Simulation summary

## HfTiC2 in R-3m
DFT (r2SCAN) results
shear modulus: 189 GPa
Young's modulus: 452 GPa

## SnSi2As4 in P-42m
DFT (r2SCAN) results
rms displacement along one axis at 0 K (Sn): 0.038 Å
rms displacement along one axis at 0 K (Si): 0.051 Å
rms displacement along one axis at 0 K (As): 0.044 Å

## indium telluride chloride in P21/c
r2SCAN+rVV10 results
electron mass (at 3° from the normal to the ab plane): 0.84 m_e
electron mass (along b): 1.4 m_e
electron mass (at 3° from a): 3.2 m_e

## Rb2LiPO4 in Cmc21, 300 K
DFT (r2SCAN) results
lattice thermal conductivity within one 100 nm grain (a): 1.6 W/(m K)
lattice thermal conductivity within one 100 nm grain (b): 0.77 W/(m K)
lattice thermal conductivity within one 100 nm grain (c): 1.0 W/(m K)

## Eu3O4Br in Cmcm
DFT (r2SCAN) results
elastic constant (C44): 27.4 GPa
elastic constant (C55): 54.3 GPa
elastic constant (C66): 14.4 GPa

## ZrMn4As2 in P42/mnm
r2SCAN + SOC results
orbital moments (spins along a, Zr): 0.000 μB

## Nb2ZnCl6 in C2/m
r2SCAN+D3(BJ) results
lowest optical phonon at the zone centre (negative if imaginary): 78.94 cm⁻¹

## CaAgSn in P-6m2
DFT (r2SCAN) results
formation energy: -0.56 eV/atom

## Pd5Sn in C2/m
DFT (r2SCAN) results
calculated band gap: 0.00 eV

## Tl3Sc(AsO4)2 in P-3m1
DFT (r2SCAN) results
electron density of states mass: 0.99 m_e
effective density of conduction states at 300 K: 2.5e+19 per cm³
distance to the next conduction band: 1.03 eV
hole mass: 2.1 m_e
hole density of states mass: 11 m_e
effective density of valence states at 300 K: 8.6e+20 per cm³

## 4H-zinc(II) sulfide, +1% strain applied along the [11-20] axis
DFT (PBEsol) results
lowest optical phonon at the zone centre (negative if imaginary): 55.07 cm⁻¹
mean electronic relative permittivity: 6.063
long-wavelength refractive index (mean over directions): 2.462
observed: unstrained ZnS (phase not stated): electronic permittivity = 5.07 (square of refractive index, labelled sodium D line), refractive index = 2.368 (single crystal, at 589.3 nm, 300 K)

## RhNi3Cu4 in I4/mmm, under an applied pressure of 15 GPa
GAM results
density of states within about 0.2 eV of the Fermi level: 1.245 states/eV per atom
spin polarisation near the Fermi level: -64.62 %
largest spin moment on one atom: 0.557 μB

## LiS in P-1
hybrid DFT (HSE06) results
volume: 17.8 Å³/atom

## ZrTaSi in I4/mmm
DFT (PBEsol) results
remark: without LO-TO splitting
highest zone-center phonon: 355 cm-1

## Ba2YbAmO6 in C2/m
DFT (r2SCAN) results
field gradient Vzz (Ba): -4.34 ×10²¹ V/m²
field gradient's asymmetry (Ba): 0.60
quadrupole coupling size (Ba): 24.8 MHz
highest NQR line (Ba): 13.1 MHz

## TlTbSe2 in R-3m
r2SCAN + SOC results
undoped conductivity over relaxation time (900 K): 0.0018 ×10¹⁸ per Ω m s